crystal & space group & functional & result \\
\hline
Mg2CdZnO4 & R-3m & MACE-MPA-0 (machine-learned potential) & cell volume V (hexagonal axes) 257.2 Å³; number of formula units Z 3; volume per atom 10.72 Å³ \\
TaW2N3 & P-6m2, hexagonal & CHGNet 0.3.0 (machine-learned potential) & unit cell volume (12 atoms) 126.6 Å³ \\